P4$_{2}$/nmc Nb$_{4}$O$_{5}$(100)/F-43m CdS(110) interface
functional: r2SCAN+rVV10 with HSE06 band edges
remark: this method failed a lab check: a barrier's change between two metals on one substrate
E$_{c}$ − E$_{F}$ at the interface: 0.0156 eV
E$_{F}$ − E$_{v}$ at the interface: 2.09 eV

orthorhombic Be$_{2}$Te$_{7}$Cl$_{6}$ (Pnnm), oxygen replacing chlorine, site 8h at 0.14 0.15 0.15
functional: r2SCAN+rVV10 with HSE06 band edges
unpaired electron count at charge +1: 0.00
unpaired electron count at charge 0: 1
unpaired electron count at charge -1: 0.00

t-zirconia
functional: PBE+D3
remark: of the electrons alone, at long wavelengths
index of refraction: 2.35
birefringence Δn: 0.142
lab value: ZrO2 (phase not stated): size of the birefringence 0.07; ZrO2 (tetragonal, P42/nmc): refractive index 2.05 (film, visible region, approximate)

rhombohedral CrNb$_{3}$(PO$_{4}$)$_{6}$ (R3)
functional: r2SCAN+U
average phonon frequency of the Cr atoms: 317 cm^-1
average phonon frequency of the Nb atoms: 272 cm^-1
average phonon frequency of the P atoms: 647 cm^-1
average phonon frequency of the O atoms: 511 cm^-1

orthorhombic Sr$_{2}$MgSb$_{2}$ (Cmc2$_{1}$), strontium self-interstitial, in the growth that favours it most
functional: r2SCAN+rVV10 with HSE06 band edges
midgap formation energy: 0.73 eV

Sr2IrN2 (I4/mmm)
functional: DFT-r2SCAN
single-crystal elastic constant C11: 120 GPa
single-crystal elastic constant C12: 46.2 GPa
single-crystal elastic constant C13: 41.7 GPa
single-crystal elastic constant C33: 206 GPa
single-crystal elastic constant C44: 33.1 GPa
single-crystal elastic constant C66: 53.7 GPa

tetragonal AgMnOS (P4/nmm)
functional: DFT-r2SCAN
principal component of the electric field gradient at the oxygen site: -2.13 ×10²¹ V/m²
EFG asymmetry (O): 0.00
absolute value of the nuclear quadrupole coupling constant of oxygen: 1.32 MHz
highest O NQR frequency: 0.396 MHz
principal component of the electric field gradient at the sulfur site: -6.50 ×10²¹ V/m²
EFG asymmetry (S): 0.00

cubic ScGaF$_{6}$ (Fm-3m), valence-band holes
functional: r2SCAN with spin–orbit coupling
peak thermoelectric power factor per relaxation time at 300 K: 36 ×10¹⁰ W/(m K² s)
peak thermoelectric power factor per relaxation time at 600 K: 51 ×10¹⁰ W/(m K² s)
peak thermoelectric power factor per relaxation time at 900 K: 56 ×10¹⁰ W/(m K² s)

ScZn4Al (C2/m)
functional: DFT-r2SCAN
real part of the dielectric function at 633 nm: -3.3
ε$_{2}$ at 633 nm: 26

orthorhombic indium antimonide (Cmcm)
functional: DFT (LDA)
DOS near E$_{F}$ (about ±0.4 eV): 0.421 states/eV per atom

monoclinic YIn$_{3}$S$_{6}$ (P2$_{1}$/m), conduction electrons
functional: r2SCAN with spin–orbit coupling
900 K Seebeck coefficient when doped to 1e+18 carriers per cubic centimeter: -560 μV/K
900 K Seebeck coefficient when doped to 1e+19 carriers per cubic centimeter: -365 μV/K
900 K Seebeck coefficient when doped to 1e+20 carriers per cubic centimeter: -194 μV/K
900 K Seebeck coefficient when doped to 1e+21 carriers per cubic centimeter: -83 μV/K

cristobalite-type boron arsenate, oxygen vacancy
functional: r2SCAN with HSE06 band edges
remark: further charges may be stable
transition level ε(+2/+1) measured down from the CBM: 4.73 eV
transition level ε(+1/0) measured from the VBM: 2.24 eV
donor ionization energy (+1/0): 4.62 eV

monoclinic PdV$_{2}$Se$_{6}$ (C2/m)
functional: r2SCAN+rVV10
ρλ along the worst axis: 327 ×10⁻¹⁶ Ω m²

rhombohedral GeAs$_{2}$Te$_{4}$ (R3m)
functional: r2SCAN+rVV10
volume: 27.8 Å3/atom

BiSc4Te2Se (P2/m)
functional: DFT-r2SCAN
average interband dielectric loss factor ε″ over the 800–2500 nm band: 16

monoclinic Ca$_{2}$Pd$_{2}$In (C2/c)
functional: DFT-r2SCAN
remark: without LO-TO splitting
highest-frequency Γ mode without LO–TO splitting: 199 cm^-1

orthorhombic Mg$_{2}$GaO$_{2}$(BO$_{3}$) (Pbam)
functional: DFT-r2SCAN
E_above_hull: 0.0 meV per atom
cohesive energy of the solid: 5.66 eV per atom
crystallographic density D$_{x}$: 4.14 g/cc

trigonal Ba$_{3}$Y$_{2}$ReO$_{9}$ (P-3m1)
functional: DFT-r2SCAN
Ba 5d partial density of states at the Fermi level per eV per Ba atom: 0.038
Y 4d partial density of states at the Fermi level per eV per Y atom: 0.049
Re 5d partial density of states at the Fermi level per eV per Re atom: 1.11
O 2p partial density of states at the Fermi level per eV per O atom: 0.076

cubic Cs$_{2}$NaTiCl$_{6}$ (Fm-3m)
functional: DFT (LDA)
remark: doubtful: the average over energy may be far from the value at the Fermi level itself, and can even change the other way
DOS near E$_{F}$ (about ±0.2 eV): 0.759 states/eV per atom

tetragonal Ba$_{2}$Zn$_{2}$OSe$_{2}$F$_{2}$ (I4/mmm)
functional: DFT-HSE06
ΔH$_{f}$: -2.28 eV per atom

Sc2Ti4C3 (C2/m), on the lattice of Zr4Sc2C3
functional: optPBE-vdW
DOS near E$_{F}$ (about ±0.2 eV): 0.845 states/eV per atom

rhombohedral Cs$_{4}$BaF$_{6}$ (R-3c)
functional: DFT-r2SCAN
hole eff. mass (ab plane): 46 m₀
hole effective mass along the c axis: 6.0 m₀

trigonal LaPdIrO$_{6}$ (P-31c)
functional: DFT-HSE06
optical dielectric constant: 6.45
index of refraction: 2.54
birefringence Δn: 0.573
reflectivity below the band gap: 0.189
clamped-ion polarisability: 18.8 Å³ per formula unit

ScSi contact on AlN(10-10)
functional: r2SCAN with HSE06 band edges
remark: this method failed its lab check
E$_{c}$ − E$_{F}$ at the interface: 2.79 eV
E$_{F}$ − E$_{v}$ at the interface: 2.82 eV